Computed values

Sc$_4$SeS$_2$ (Cmcm, orthorhombic) by DFT (r2SCAN) → total magnetic moment per formula unit 0.00 Bohr magnetons